First-principles data

With PET-OMat-S (machine-learned potential), we obtain for CaNi4GeP2 (P4/mmm, tetragonal) a wavenumber of the lowest-lying optical phonon at the Brillouin zone centre (negative if imaginary) of 114.0 cm^-1.

With r2SCAN+U, we obtain for Ni15VSi8O32 (Cm, monoclinic) a magnetization M of 0.3 μB/atom.

Calculations on Ba3Fe2TiO8 (Ama2) with r2SCAN+U yield a volume of 14 Å³ per atom.

With DFT (r2SCAN), we obtain for Sr5CaAl2O8F2 (Fmm2, orthorhombic) (remark: signs depend on the cell's orientation) a nonlinear optical coefficient d33 of 0.12 pm/V, a nonlinear optical coefficient d32 of -0.09 pm/V and a nonlinear optical coefficient d31 of -0.01 pm/V.

With r2SCAN+U+rVV10, we obtain for Tl2CrUCl8 (P-1) a m* of holes at 3° from the c-axis of 8.4 m0.

As measured, Ge (diamond structure, Fd-3m) has a cohesive energy of 3.85 eV per atom (single crystal). As measured, Ge (diamond, Fd-3m) has a density of 5.35 g/cm³ (293 K). With DFT (r2SCAN), we obtain for Ge (I-42d, tetragonal) a density of 6.20 g/cm³, an energy relative to competing phases of 453 meV atom⁻¹, a cohesive energy (E_coh) of 3.43 eV/atom and a density of states at the Fermi level of 0.36 per eV per atom.

With DFT (r2SCAN), we obtain for WN2 (Fd-3m, cubic) a stiffness matrix element C11 of 160 GPa, a stiffness matrix element C12 of 117 GPa and a stiffness matrix element C44 of 33.7 GPa.

Calculations on CaMgTi2O6 (R3, rhombohedral) with DFT (r2SCAN) yield a position of the strongest Raman peak of 342 cm^-1, a percentage contribution of the strongest mode to the total integrated Raman intensity of 14, a scattering efficiency of the most intense Raman band of 110 ×10⁻⁹ per cm per sr, a total Raman scattering efficiency of 830 ×10⁻⁹ per cm per sr and a mean ε_∞ of 4.42.

With r2SCAN+rVV10 shifted to the HSE06 gap, we obtain for Sr2CeS4 (Pbam) a refractive index extrapolated to infinite wavelength of 2.34, a clamped-ion dielectric permittivity ε(∞) of 5.49, a refractive index at 589 nm of 2.57, a long-wavelength birefringence of 0.084, a birefringence value (Δn) at λ = 589 nm of 0.135 and a photon energy at which the direct absorption coefficient reaches 1 μm⁻¹ of 2.48 eV.

Calculations on B2 CaCd (Pm-3m, cubic) with DFT-LDA yield a DOS within ~0.2 eV of E_F of 0.603 states/eV per atom, a ⟨v_F⟩ of 7.115 10⁵ m/s and a relative energy E_rel (reference: Pnma structure) of -63.88 meV atom⁻¹.

With r2SCAN+U, we obtain for BaV4O10·4H2O (P-1, triclinic) a density of 3.36 g/cm³ and an energy relative to competing phases of 12 meV atom⁻¹.

Calculations on the (100) surface of Rb2PdI6 (Fm-3m) (ending in half a plane of Rb over I) with r2SCAN+rVV10 yield a surface energy σ of 0.3 J/m^2.

With DFT (r2SCAN), we obtain for EuZnSbF (P4/nmm) a zz component of the Eu electric-field-gradient tensor in its principal axis system of 7.10 ×10²¹ V/m², a Eu-site field-gradient asymmetry parameter of 0.01, a magnitude of the Eu quadrupole coupling constant of 155 MHz, a highest pure quadrupole resonance frequency of europium of 46.5 MHz, a zz component of the Zn electric-field-gradient tensor in its principal axis system of -1.37 ×10²¹ V/m² and a Zn-site field-gradient asymmetry parameter of 0.01.

Calculations on La2Mg4IrAu (Amm2, orthorhombic) with DFT (r2SCAN) yield an unscreened plasma energy of the conduction electrons of 2.91 eV, a minimum Drude plasma frequency over polarization directions of 1.93 eV, a lowest plasmon frequency of 11.42 eV, a −ε′/ε″ (633 nm) of 0.13, an α_s (opaque sample) of 41 % and a visible light transmittance of a 10 nm film of 25 %.

Calculations on Ba2Cu2O3 (C2/m, monoclinic) with DFT (r2SCAN) yield a formation energy of -1.8 eV/atom.

Calculations on Li2CuHgF8 (C2/m, monoclinic) with DFT (r2SCAN) yield a theoretical VBM–CBM gap of 0.8 eV.

Calculations on AuN2Te (P-1, triclinic) with DFT-LDA yield a harmonic mean of the directional hole effective masses of 1.648 m0.

Calculations on In2Rh (I4/mcm, tetragonal) with OFR2 (remark: doubtful: it includes the strain energy of another functional's geometry) yield a formation energy of -0.4 eV/atom.

With DFT (r2SCAN), we obtain for CrPd9Cu2 (P4/mmm, tetragonal) a Cr 3d PDOS at E_F (states/eV/Cr atom) of 1.37, a Pd 4d PDOS at E_F (states/eV/Pd atom) of 1.32 and a Cu 3d PDOS at E_F (states/eV/Cu atom) of 0.20.

Calculations on the cubic InP (110)/tetragonal AgInSe2 (110) interface with r2SCAN+rVV10 yield a W_sep of 1.26 J/m^2, a shortest cross-interface distance d_min of 2.41 Å and a potential step due to the interface dipole of -0.27 eV.

With PET-MAD-S 1.6+D3(BJ) (machine-learned potential), we obtain for LuHBrI (P6_3mc, hexagonal) a volume of 23 Å³ per atom.

With DFT (r2SCAN), we obtain for Pd3Sb2S2 (I2_13, cubic) a magnitude of the S quadrupole coupling constant of 0.220 MHz and a highest pure quadrupole resonance frequency of sulfur of 0.110 MHz.

With r2SCAN+rVV10, we obtain for ordered BaAs0.5P0.5 (Cm, monoclinic) a volume of 32 Å³ per atom.

With DFT (r2SCAN), we obtain for Fe2Ni3Ir5 (C2/m) a stiffness matrix element C44 of 186 GPa, a stiffness matrix element C55 of 124 GPa, a stiffness matrix element C66 of 171 GPa, a stiffness matrix element C15 of 19.3 GPa, a stiffness matrix element C25 of 4.8 GPa and a stiffness matrix element C35 of -44.4 GPa.

Calculations on C18H30F2O2P2 (P-1, triclinic) with r2SCAN+rVV10 yield a volume of 8 Å³ per atom.

With DFT (r2SCAN), we obtain for Pd12Ag3Ge (P4/mmm) a theoretical VBM–CBM gap of 0.0 eV.

Calculations on PdGaF6 (P-1, triclinic) with DFT (r2SCAN) yield a spacing between the uppermost valence band and the next one of like spin of 0.85 eV.

Calculations on Na3Gd(CO3)3 (Ama2) (at 300 K) with DFT (r2SCAN) yield a median v_g (heat carriers) of 2.7 km s⁻¹.

With r2SCAN+D3(BJ), we obtain for ZrSSe (P3m1, trigonal) (+1% isotropic strain within the (0001) plane) a unit cell dimension a of 3.764 Å, a c lattice constant of 5.982 Å, a density of 4.575 g/cm³, an average nearest-neighbour interatomic distance of 2.612 Å, a shortest Zr nearest-neighbour distance of 2.568 Å and a d_max from Zr to its first coordination shell of 2.700 Å.

With r2SCAN+rVV10, we obtain for AgVO3·H2O (Pnma, orthorhombic) a hull distance of 57 meV atom⁻¹, a cohesive energy (E_coh) of 4.54 eV/atom and a density of 4.01 g/cm³.

With r2SCAN+U, we obtain for Ra2CuO3 (Cmcm) a bulk modulus of 81 GPa.

Calculations on the (21-1) surface of Bi2TeO6 (P21/c) with DFT (r2SCAN) (remark: perhaps lowered by a distortion) yield a surface energy σ of 0.8 J/m^2.